DFT results

N12 gives PbSnTe2 [P1] (remark: doubtful: it includes the strain energy of another functional's geometry) an energy per atom referenced to the Amm2 atomic arrangement of -0.695 meV per atom.